[DFT (r2SCAN)] W0.74Ni0.26 glass (remark: a learned potential made the glass): S_vib at T = 300 K = 4.32 k_B per atom, zero point energy E_ZP = 28.4 meV/atom
[r2SCAN+rVV10] amorphous SiTiOx (Si:Ti = 89:11) (remark: a learned potential made the glass): S_vib at T = 300 K = 1.74 k_B per atom, zero point energy E_ZP = 102 meV/atom
[r2SCAN+rVV10] amorphous zinc tin indium oxide (Sn/(Zn+Sn+In) = 0.26, In/(Zn+Sn+In) = 0.16) (remark: a learned potential made the glass): S_vib at T = 300 K = 2.68 k_B per atom, zero point energy E_ZP = 61.2 meV/atom
[r2SCAN+rVV10] amorphous silicon boron oxynitride (Si0.66B0.34O0.563N0.845) (remark: a learned potential made the glass): S_vib at T = 300 K = 1.26 k_B per atom, zero point energy E_ZP = 118 meV/atom
[r2SCAN+rVV10] amorphous Zn71Ge15W14 oxide (remark: a learned potential made the glass): S_vib at T = 300 K = 2.69 k_B per atom, zero point energy E_ZP = 65.5 meV/atom
[DFT (r2SCAN)] tantalum-carbon glass (70 at.% Ta and 30 at.% C) (remark: a learned potential made the glass): S_vib at T = 300 K = 3.49 k_B per atom, zero point energy E_ZP = 50.3 meV/atom
[r2SCAN+rVV10] amorphous Se0.53Ge0.25Si0.22 (remark: a learned potential made the glass): S_vib at T = 300 K = 4.31 k_B per atom, zero point energy E_ZP = 34.9 meV/atom
[r2SCAN+rVV10] amorphous Zr58Ta30Nb12 oxide (remark: a learned potential made the glass): S_vib at T = 300 K = 2.31 k_B per atom, zero point energy E_ZP = 70.1 meV/atom
[DFT (r2SCAN)] amorphous Ni45P23Si18Cu14 (remark: a learned potential made the glass): S_vib at T = 300 K = 3.37 k_B per atom, zero point energy E_ZP = 42.0 meV/atom
[r2SCAN+rVV10] amorphous silicon-nitrogen (86 at.% Si and 14 at.% N, ρ = 2.564 g/cm³) (remark: a learned potential made the glass): S_vib at T = 300 K = 2.19 k_B per atom, zero point energy E_ZP = 70.1 meV/atom
[r2SCAN+rVV10] amorphous Sb0.55S0.37Ge0.08 (remark: a learned potential made the glass): S_vib at T = 300 K = 4.85 k_B per atom, zero point energy E_ZP = 28.0 meV/atom
[r2SCAN+rVV10] amorphous Hf0.46Si0.39La0.15O1.93 (remark: a learned potential made the glass): S_vib at T = 300 K = 2.24 k_B per atom, zero point energy E_ZP = 80.1 meV/atom
[r2SCAN+rVV10] amorphous La58Nb42 oxide (remark: a learned potential made the glass): S_vib at T = 300 K = 2.78 k_B per atom, zero point energy E_ZP = 60.8 meV/atom
[r2SCAN+rVV10] amorphous Hf40Zr40Ba20 oxide (remark: a learned potential made the glass): S_vib at T = 300 K = 2.62 k_B per atom, zero point energy E_ZP = 63.2 meV/atom
[r2SCAN+rVV10] a-Si0.337C0.663:H (5 at.% H, mass density 2.462 g cm⁻³) (remark: a learned potential made the glass): S_vib at T = 300 K = 1.145 k_B per atom, zero point energy E_ZP = 128 meV/atom
[r2SCAN+rVV10] amorphous Se0.57Ge0.31S0.12 (remark: a learned potential made the glass): S_vib at T = 300 K = 4.57 k_B per atom, zero point energy E_ZP = 31.3 meV/atom
[r2SCAN+rVV10] amorphous In74Hf26 oxide (remark: a learned potential made the glass): S_vib at T = 300 K = 2.67 k_B per atom, zero point energy E_ZP = 61.5 meV/atom
[r2SCAN+rVV10] amorphous Se0.51S0.44P0.05 (remark: a learned potential made the glass): S_vib at T = 300 K = 4.62 k_B per atom, zero point energy E_ZP = 34.3 meV/atom
[r2SCAN+rVV10] amorphous S0.5Si0.36Ge0.14 (remark: a learned potential made the glass): S_vib at T = 300 K = 3.18 k_B per atom, zero point energy E_ZP = 51.3 meV/atom
[r2SCAN+rVV10] amorphous hafnium silicon oxynitride (Hf0.54Si0.46O0.8N0.8) (remark: a learned potential made the glass): S_vib at T = 300 K = 2.01 k_B per atom, zero point energy E_ZP = 86.6 meV/atom
[DFT (r2SCAN)] Fe0.43Co0.36B0.21 glass (remark: a learned potential made the glass): S_vib at T = 300 K = 2.93 k_B per atom, zero point energy E_ZP = 49.8 meV/atom
[r2SCAN+rVV10] amorphous Zn0.44Si0.3W0.2In0.06O1.73 (remark: a learned potential made the glass): S_vib at T = 300 K = 2.42 k_B per atom, zero point energy E_ZP = 78.4 meV/atom
[r2SCAN+rVV10] amorphous Ti46Ge33Ta21 oxide (remark: a learned potential made the glass): S_vib at T = 300 K = 2.23 k_B per atom, zero point energy E_ZP = 75.9 meV/atom
[DFT (r2SCAN)] iron-nickel-phosphorus glass (50 at.% Fe, 25 at.% Ni and 25 at.% P) (remark: a learned potential made the glass): S_vib at T = 300 K = 3.44 k_B per atom, zero point energy E_ZP = 40.3 meV/atom
[r2SCAN+rVV10] amorphous In0.4Zn0.4Ga0.1Sn0.1O1.35 (remark: a learned potential made the glass): S_vib at T = 300 K = 2.68 k_B per atom, zero point energy E_ZP = 60.9 meV/atom
[r2SCAN+rVV10] amorphous As0.48Se0.35Ga0.17 (remark: a learned potential made the glass; the alloy has partly unmixed): S_vib at T = 300 K = 4.63 k_B per atom, zero point energy E_ZP = 28.2 meV/atom
[r2SCAN+rVV10] amorphous As33Se53S14 (remark: a learned potential made the glass): S_vib at T = 300 K = 4.92 k_B per atom, zero point energy E_ZP = 28.2 meV/atom
[r2SCAN+rVV10] melt-quenched amorphous Ge–As–Se–S (31 at.% Ge, 22 at.% As, 21 at.% Se and 26 at.% S) (remark: a learned potential made the glass): S_vib at T = 300 K = 4.27 k_B per atom, zero point energy E_ZP = 33.2 meV/atom
[r2SCAN+rVV10] amorphous zinc tin indium oxide (Sn/(Zn+Sn+In) = 0.37, In/(Zn+Sn+In) = 0.21) (remark: a learned potential made the glass): S_vib at T = 300 K = 2.62 k_B per atom, zero point energy E_ZP = 62.6 meV/atom
[r2SCAN+rVV10] amorphous Si0.44Ca0.4Al0.16O1.52 (remark: a learned potential made the glass): S_vib at T = 300 K = 2.02 k_B per atom, zero point energy E_ZP = 86.7 meV/atom
[r2SCAN+rVV10] amorphous Al0.56P0.24Si0.13La0.07O1.81 (remark: a learned potential made the glass): S_vib at T = 300 K = 1.76 k_B per atom, zero point energy E_ZP = 96.1 meV/atom
[r2SCAN+rVV10] amorphous Te0.35Ge0.34Se0.31 (remark: a learned potential made the glass): S_vib at T = 300 K = 5.23 k_B per atom, zero point energy E_ZP = 24.1 meV/atom